According to r2SCAN+U+rVV10, WCs2I2Cl4 (I4/mmm, tetragonal) has a ΔE_hull of 11 meV atom⁻¹ and a mass density of 4.55 g/cc.
According to r2SCAN+U+rVV10, ZrFeI6 (P-31m, trigonal) has a mean Bader basin volume V_Bader of Fe of 12.8 Å³, a mean Bader basin volume V_Bader of Zr of 14.0 Å³ and a mean Bader basin volume V_Bader of I of 45.3 Å³.
According to r2SCAN, the (1 0 0) surface plane of RuErSi (Pnma, orthorhombic) (Er-terminated, with Ru beneath) has a displacement of surface erbium atoms away from the middle of the slab of -0.18 Å.
At the spin-polarised G0W0 from HSE06 (with r2SCAN+U's spin-orbit coupling added) level, NiCu3Cs2F10 (P-1, triclinic) shows a splitting between majority- and minority-spin CBMs (HSE06-based G0W0, SOC included) of 1.70 eV, a HSE06+G0W0 band gap with spin-orbit coupling of 6.30 eV and an offset of the lowest unoccupied d level above the conduction band edge from HSE06-based G₀W₀ including spin-orbit coupling of 0.00 eV.
According to r2SCAN+rVV10 with HSE06 band edges, F-43m AlSb(110) on F-43m ZrCoBi(110) has a VBO (film − the substrate) of -0.357 eV and a CBO (film − the substrate) of -0.0985 eV.
At the HSE06 + SOC level, negative charge carriers (e⁻) in HfCuKS3 (Cmcm, orthorhombic) shows a Seebeck coefficient S at T = 300 K and doping concentration 1e+18 cm⁻³ of -571 μV K⁻¹, a Seebeck coefficient S at T = 300 K and doping concentration 1e+19 cm⁻³ of -375 μV K⁻¹, a Seebeck coefficient S at T = 300 K and doping concentration 1e+20 cm⁻³ of -194 μV K⁻¹ and a Seebeck coefficient S at T = 300 K and doping concentration 1e+21 cm⁻³ of -59 μV K⁻¹.
At the PBEsol level, In4HgSb4S (R3m, rhombohedral) (remark: without LO-TO splitting) shows a highest-frequency Γ mode without LO–TO splitting of 292 cm-1.
At the r2SCAN+rVV10 level, CaLa4As5 (Immm) shows a mean interband ε″ (800–2500 nm) of 7.8.
At the r2SCAN level, CrCuAl2 (P4/mmm) shows a mean Bader basin volume V_Bader of Cr of 15.1 Å³, a mean Bader basin volume V_Bader of Cu of 17.3 Å³ and a mean Bader basin volume V_Bader of Al of 11.0 Å³.
According to r2SCAN+rVV10, amorphous In34Sn29Zn29Zr8 oxide (remark: a learned potential made the glass; this method failed its lab check; its conductivities tend to be low) has an Allen-Feldman thermal conductivity at 100 K of 0.459 W/m-K, an Allen-Feldman thermal conductivity at 150 K of 0.611 W/m-K, an Allen-Feldman thermal conductivity at 200 K of 0.715 W/m-K, an Allen-Feldman thermal conductivity at 250 K of 0.787 W/m-K, an Allen-Feldman thermal conductivity at 400 K of 0.897 W/m-K and an Allen-Feldman thermal conductivity at 500 K of 0.929 W/m-K.
At the r2SCAN+U level, Fe13O15 (P-1, triclinic) shows a modulus of rigidity of 66.8 GPa, a modulus of elasticity in tension of 175 GPa, a Poisson's ratio of 0.31, a mass density of 5.43 g/cc, a modulus of hydrostatic compression of 153 GPa and an elastic anisotropy (universal index) of 0.05.
At the r2SCAN level, PtDyF7 (P2_1/c, monoclinic) shows a me* of 5.70 m_0.
According to r2SCAN+U, NpNa2RbCl6 (R3, rhombohedral) has a ΔE_hull of 45 meV atom⁻¹ and a mass density of 3.23 g/cc.
According to r2SCAN, KMnSe2O8 (P-1, triclinic) has a single-crystal elastic constant C44 of 19.7 GPa, a single-crystal elastic constant C55 of 17.6 GPa, a single-crystal elastic constant C66 of 29.1 GPa, a single-crystal elastic constant C14 of 2.9 GPa, a single-crystal elastic constant C15 of 9.1 GPa and a single-crystal elastic constant C16 of -10.6 GPa.
At the r2SCAN+U level, CeAsO4 (P21/c) shows a modulus of rigidity of 48.1 GPa, a modulus of elasticity in tension of 126 GPa, a Poisson's ratio of 0.31, a mass density of 5.66 g/cc, a modulus of hydrostatic compression of 107 GPa and an elastic anisotropy (universal index) of 0.42.
According to r2SCAN, antimony-121 Mössbauer spectra of Pt5CaSb (R-3, rhombohedral) has an antimony isomer shift referenced to InSb of 0.61 mm/s, a nuclear quadrupole coupling constant of antimony of 9.15 mm/s, a principal EFG component Vzz at the Sb site of -20.9 ×10²¹ V/m² and a Sb-site field-gradient asymmetry parameter of 0.00.
According to r2SCAN, SnPtLu (P-62m, hexagonal) has a R at λ = 450 nm of 42 %, a R at λ = 550 nm of 49 %, a R at λ = 633 nm of 54 % and a R at λ = 650 nm of 54 %.
At the r2SCAN level, ZnCoSc3 (Fmmm, orthorhombic) shows a Sc 3d contribution to N(EF) in states per eV per Sc atom of 0.66, a Co 3d contribution to N(EF) in states per eV per Co atom of 0.24 and a Zn 3d contribution to N(EF) in states per eV per Zn atom of 0.011.
According to r2SCAN+rVV10 with HSE06 band edges, the point defect V_O in C19H20O (Cmc2_1, orthorhombic) (reservoirs: phases into which the host would decompose) has a defect formation enthalpy with the Fermi energy at midgap of 2.95 eV.
According to r2SCAN+rVV10, CrAsSe4 (C2/m, monoclinic) (parallel spins) has an average volume per atom of 22 A^3/atom.
According to r2SCAN+D3(BJ)-ATM, CdMgSi2S6 (R3, rhombohedral) has a harmonic average of the effective mass of holes over crystal directions of 0.698 m_0.
According to SevenNet-0 (machine-learned potential), AlSc2YN4 (Pmmm, orthorhombic) (remark: without LO-TO splitting) has a highest-frequency Γ mode without LO–TO splitting of 656 cm-1.
According to r2SCAN, AuIr3La2As4 (P-4m2, tetragonal) has a shortest Ir–As bond length of 2.45 Å, a shortest Au–As bond length of 2.62 Å and a shortest La–As bond length of 3.28 Å.
At the r2SCAN+U+rVV10 level, FeK3Rb3Br8 (C2/m, monoclinic) shows a ΔE_hull of 39 meV atom⁻¹ and a mass density of 3.11 g/cc.
At the r2SCAN level, NpBa3F10 (Cmcm, orthorhombic) shows a shortest Np–F bond length of 2.19 Å and a shortest Ba–F bond length of 2.63 Å.
According to r2SCAN, Al3AuNi2 (P4/mmm, tetragonal) has a N(EF) of 0.30 per eV per atom.
According to vdW-DF, SnLa2CaN (P4/mmm, tetragonal) has a DOS within ~0.4 eV of EF of 0.523 states/eV per atom.
According to r2SCAN+rVV10 and r2SCAN, Ga2BaSe4 (Cccm, orthorhombic) has a wavenumber ν̃ of the most intense IR line of 214 cm-1, an intensity of the strongest infrared line of 525 km/mol, an IR intensity summed over all modes of 1307 km/mol and an ωLO,max of 279 cm-1.
According to HSE06 + SOC, ZnS0.125Se0.875/Zn0.4375Cd0.5625S0.6875Se0.3125 on GaAs(001) has a CBO (second layer − the first layer) of -0.502 eV, a VBO (first layer − the second layer) of 0.290 eV, a theoretical band gap of the first layer of 2.362 eV and a theoretical band gap of the second layer of 2.150 eV.
According to HSE06, the point defect Hf_i in zircon-type HfSiO4 has a (+/0) donor level above the valence band of 5.64 eV, a donor ionization energy (+/0) of 1.59 eV, a (3−/4−) transition level above the valence band of 6.28 eV and a (3−/4−) transition level below the conduction band of 0.95 eV.
At the r2SCAN level, In2Au2CaBa (P-3m1, trigonal) shows a N(EF) of 0.79 per eV per atom.
According to r2SCAN+rVV10 shifted to the HSE06 gap, Bi2Mg2Ba (I4/mmm, tetragonal) has a theoretical E_onset − Eg of 0.71 eV, a threshold energy for direct absorption of 10 per micrometer of 1.96 eV and a limiting efficiency of a 0.5-micrometre-thick solar cell based on the direct absorption spectrum of 10.5 %.